DFT results

* Sb2TbY in P4/mmm: r2SCAN volume of the conventional unit cell (4 atoms) 119.9 Å³, volume per atom 29.97 Å³
* GeO6Ti2 in P4_2/mnm: SevenNet-0+D3(BJ) (machine-learned potential) unit cell volume 184.1 Å³, number of formula units Z 2
* Mg8SrZn4 in I4/mmm: r2SCAN unit cell volume (Z = 2) 539.5 Å³
* WAl3 in C2/m: r2SCAN volume of the unit cell (Z = 6) 365.8 Å³, volume per atom 15.24 Å³
* LaBiO4 in P21/c: r²SCAN+rVV10 conventional cell volume (24 atoms) 376.3 Å³
* L11 CuNi: LDA cell volume (hexagonal axes) 62.24 Å³, number of formula units Z 3, volume per atom 10.37 Å³
* Al3Ga3Os5Ru4Si9 in P-1: r2SCAN volume of the unit cell (48 atoms) 678.2 Å³
* Ga3O6Y in R3: GFN1-xTB (tight binding) volume of the unit cell (hexagonal axes) 296.6 Å³, number of atoms in the cell 30
* Na4O3Sn in Cc: r2SCAN volume of the unit cell 527.3 Å³, number of atoms in the cell 32
* CsCl-type yttrium antimonide in Pm-3m: r2SCAN volume of the unit cell (Z = 1) 54.98 Å³
* potassium tetrafluoroferrate(III) in Cmcm: PBE volume of the unit cell 385.0 Å³, number of atoms in the cell 24
* Au3Ca2Ga in Pmm2: HSE06 unit cell volume 137.1 Å³, number of formula units Z 1
* Ca4Hf3O10 in I4/mmm: PBEsol volume of the unit cell (34 atoms) 462.4 Å³
* AuS2Ta in P-6m2: r2SCAN volume of the unit cell (Z = 1) 74.24 Å³
* Ag2Mo in Cmcm: PBEsol unit cell volume 194.6 Å³, number of formula units Z 4
* mercury sulfide in P6_3/mmc: r2SCAN unit cell volume 86.74 Å³, number of atoms in the cell 4
* Sr2AlZrS5 in Cmc21: r2SCAN unit cell volume 823.0 Å³, number of atoms in the cell 36, volume per atom 22.86 Å³
* A15 Ti3Hg in Pm-3n: PBE unit cell volume 140.4 Å³, number of atoms in the cell 8
* CsMgRbSe2 in I-4m2: optB88-vdW conventional cell volume (10 atoms) 368.3 Å³
* Co6Ge4Si2Zr in P-6m2: AM05 unit cell volume 160.7 Å³, number of formula units Z 1, volume per atom 12.36 Å³
* C3N4Si in Pm: PBEsol unit cell volume 59.38 Å³, number of formula units Z 1, volume per atom 7.422 Å³
* N3Nb2Ta in P-3m1: r2SCAN unit cell volume (Z = 1) 64.37 Å³, volume per atom 10.73 Å³
* orthorhombic magnesium silicon nitride: SevenNet-l3i5+D3(BJ) (machine-learned potential) unit-cell volume 169.4 Å³, number of atoms in the cell 16
* AgAuBr4 in P2_1/c: rev-vdW-DF2 conventional cell volume 329.5 Å³, number of atoms in the cell 12, volume per atom 27.46 Å³
* brannerite-type magnesium metavanadate: PBE (remark: it relaxed far from the starting structure) cell volume 247.3 Å³, number of formula units Z 2, volume per atom 13.74 Å³
* tetragonal platinum(II) sulfide: BEEF-vdW unit cell volume 77.17 Å³, number of atoms in the cell 4, volume per atom 19.29 Å³
* Cr2O6V in Pna2_1: r²SCAN+U unit-cell volume (Z = 4) 349.2 Å³
* CrF6Li in R-3: r²SCAN+U unit-cell volume (hexagonal axes) 278.2 Å³, number of formula units Z 3
* Pd2AgSe in Cmcm: r2SCAN unit-cell volume 268.8 Å³, number of formula units Z 4, volume per atom 16.80 Å³
* SrIrCd2 in Cm: HSE06 unit-cell volume 208.0 Å³, number of formula units Z 2
* marcasite-type ruthenium diarsenide in Pnnm: LDA unit cell volume (Z = 2) 99.69 Å³, volume per atom 16.61 Å³
* Cl8Cs3NaZn2 in P-3m1: r²SCAN+rVV10 volume of the unit cell 425.9 Å³, number of atoms in the cell 14, volume per atom 30.42 Å³